Simulation summary

melt-quenched amorphous La18.18Si18.18O63.64 (at.%), interstitial Pt (Pt_i); hybrid DFT (HSE06) (remark: this method failed its lab check; a learned potential made the glass); standard deviation over sites of the +2/0 transition level above the valence band edge 0.23 eV